Simulation summary

Compound & Symmetry & Functional & Net moment per formula unit [μB] \\
\hline
α-B3BiO6 & C2 & r2SCAN & 0.00 \\
triclinic Ag2AuI6Pd & P-1 & r2SCAN+rVV10 & 0.00 \\
cubic N3Sc3Zr & I-43m & revTPSS & 0.00 \\
SrY3Te4 & Pm-3m & r2SCAN+rVV10 & 0.00 \\